DFT results

Q: What does vdW-DF2 give for TaNbN2 (Imm2) (-1% biaxial strain in the (001) plane)?
A: The calculated minimum direct energy gap is 0.745 eV.

Q: What does DFT-r2SCAN give for the (0001) surface of ZnSnF6 (R-3) (ending in half a plane of Zn over 3 F)?
A: The energy of occupied surface states above the valence band maximum is 0.48 eV and the half the trace of the surface stress tensor (tensile positive) is 0.1 N/m.

Task: estimate the DFT-r2SCAN result for LaNiBN (P4/nmm, No. 129).
Answer: resistivity × MFP, worst axis 20.0 ×10⁻¹⁶ Ω m²

Q: What does r2SCAN+rVV10 with HSE06 band edges give for a CdGeAs$_{2}$(101) [I$\bar{4}$2d]/MgSiAs$_{2}$(101) [I$\bar{4}$2d] junction, lattice match 2 (remark: not checked against measurements)?
A: The valence-band edge of CdGeAs$_{2}$ above that of MgSiAs$_{2}$ is 0.64 eV and the conduction-band edge of CdGeAs$_{2}$ above that of MgSiAs$_{2}$ is -0.67 eV.

Task: estimate the DFT-r2SCAN result for Au$_{2}$Zn$_{8}$Ga (C2/m, No. 12).
Answer: Au 5d PDOS at E$_{F}$ (states/eV/Au atom) 0.062, Zn 3d PDOS at E$_{F}$ (states/eV/Zn atom) 0.007, Ga 4s PDOS at E$_{F}$ (states/eV/Ga atom) 0.062 and Ga 4p PDOS at E$_{F}$ (states/eV/Ga atom) 0.39

Q: What does DFT-r2SCAN give for Ba$_{3}$Cu$_{2}$P$_{4}$ (C2/m, No. 12)?
A: The number of electrons in occupied 5p states per Ba atom is 6.0, the occupied Ba 5p band centre relative to E$_{F}$ is -14.10 eV, the number of electrons in occupied 3d states per Cu atom is 9.7, the occupied Cu 3d band centre relative to E$_{F}$ is -3.80 eV, the number of electrons in occupied 3p states per P atom is 4.2 and the occupied P 3p band centre relative to E$_{F}$ is -3.79 eV.

Q: What does r2SCAN+rVV10 give for the (100) surface plane of Cd$_{2}$ZnSe$_{3}$ (Imm2, No. 44) (top layer Cd$_{2}$ZnSe$_{3}$, then Cd$_{2}$ZnSe$_{3}$, from the bulk band edges)?
A: The surface electron affinity is 4.75 eV.

Task: estimate the DFT-r2SCAN result for CeNF (R$\bar{3}$m, No. 166).
Answer: in-plane (ab) electron effective mass 19 m_0 and electron mass parallel to the c-axis 33 m_0

Task: estimate the DFT-r2SCAN result for CaFeOTe (P2$_{1}$/m, No. 11) (-1% biaxial strain parallel to (001)).
Answer: calculated energy band gap 1.37 eV

Q: What does DFT-r2SCAN give for InTi3N2 (P63/mmc)?
A: The G is 119 GPa and the modulus of elasticity in tension is 292 GPa.

Task: estimate the DFT-r2SCAN result for Sr$_{2}$CuAgN (P4/mmm, No. 123).
Answer: E$_{form}$ -0.35 eV per atom

Q: What does DFT-r2SCAN give for Na$_{5}$InS$_{4}$ (P2$_{1}$/m, No. 11)?
A: The second-order elastic constant C$_{44}$ is 8.7 GPa, the second-order elastic constant C$_{55}$ is 17.1 GPa, the second-order elastic constant C$_{66}$ is 18.5 GPa, the second-order elastic constant C$_{15}$ is 1.3 GPa, the second-order elastic constant C$_{25}$ is -6.7 GPa and the second-order elastic constant C$_{35}$ is 9.3 GPa.

Task: estimate the DFT-r2SCAN result for Y$_{4}$Ag$_{3}$Au (P4/mmm, No. 123).
Answer: second-order elastic constant C$_{11}$ 115 GPa, second-order elastic constant C$_{12}$ 59.7 GPa, second-order elastic constant C$_{13}$ 58.8 GPa, second-order elastic constant C$_{33}$ 113 GPa, second-order elastic constant C$_{44}$ 34.5 GPa and second-order elastic constant C$_{66}$ 34.5 GPa

Q: What does DFT-r2SCAN give for La$_{3}$ZnAl$_{3}$Ge$_{2}$ (P$\bar{6}$2m, No. 189) (remark: metallic, and in good metals electrons carry most of the heat)?
A: The K/G is 2.70, the P-wave velocity V$_{P}$ is 4.31 km s⁻¹, the v$_{t}$ is 2.15 km s⁻¹, the average elastic wave velocity v$_{m}$ is 2.41 km s⁻¹, the Debye temp. is 252 K and the κ$_{min}$ is 0.59 W m⁻¹ K⁻¹.

Q: What does MACE-MPA-0+D3(BJ) (machine-learned potential) give for BiAsSe3 (R3m)?
A: The E$_{form}$ is -0.27 eV per atom.

Q: What does DFT-r2SCAN give for Pd$_{5}$AlSn (P4/mmm, No. 123)?
A: The interband ε$_{2}$ averaged over 800–2500 nm is 28.

Q: What does DFT-r2SCAN give for Y2IrPd (Fm-3m)?
A: The mean Bader atomic volume of yttrium is 14.5 Å3, the mean Bader atomic volume of iridium is 29.3 Å3 and the mean Bader atomic volume of palladium is 23.8 Å3.

Task: estimate the DFT-r2SCAN result for ordered AlP$_{0.4}$As$_{0.6}$ (I$\bar{4}$m2, No. 119) (external pressure of 2 GPa).
Answer: volume 21.4 A^3/atom

Task: estimate the DFT-r2SCAN result for Zr$_{6}$IrZn (R$\bar{3}$, No. 148).
Answer: V$_{zz}$(Zr) 12.6 ×10²¹ V/m², electric field gradient asymmetry η at the zirconium nucleus 0.66, absolute value of eQV_zz/h at the zirconium nucleus 53.4 MHz, frequency of the uppermost Zr NQR line 15.0 MHz, V$_{zz}$(Zn) 0.17 ×10²¹ V/m² and electric field gradient asymmetry η at the zinc nucleus 0.00

Q: What does DFT-r2SCAN give for Na$_{2}$Mg$_{2}$NiH$_{6}$ (Pnma, No. 62)?
A: The electron effective mass for density of states calculations is 0.93 m_0, the effective density of states for electrons at room temperature is 2.3e+19 per cm³, the spacing of the two lowest CBs is 0.08 eV, the m$_{h}$ is 1.3 m_0, the valence-band density-of-states effective mass is 4.8 m_0 and the valence band effective density of states N$_{v}$ at room temperature is 2.6e+20 per cm³.

Task: estimate the DFT-r2SCAN result for K$_{4}$Ru$_{2}$OF$_{10}$ (I4/mmm, No. 139).
Answer: energy offset between the first and second valence bands 0.02 eV

Q: What does DFT-r2SCAN give for Sc$_{2}$Au$_{2}$Sn (P4/mbm, No. 127)?
A: The unscreened intraband plasma energy is 4.14 eV, the minimum unscreened ħω_p over polarizations is 2.73 eV, the lowest plasmon excitation energy is 12.54 eV, the fraction of incident sunlight absorbed by an opaque specimen is 38 %, the visible transmittance T$_{vis}$ at a film thickness of 10 nm is 18 % and the width of the hyperbolic region is 0.07 eV.

Q: What does HSE06 with spin–orbit coupling give for Hg0.25Zn0.75S/CdS on GaAs(001)?
A: The conduction-band edge of CdS above that of Hg$_{0.25}$Zn$_{0.75}$S is -0.337 eV, the valence-band edge of Hg$_{0.25}$Zn$_{0.75}$S above that of CdS is 0.232 eV, the calculated energy gap of Hg$_{0.25}$Zn$_{0.75}$S is 2.147 eV and the calculated energy gap of CdS is 2.043 eV.

Q: What does DFT-r2SCAN give for YMnSi (P4/nmm)?
A: The E$_{form}$ is -0.67 eV per atom.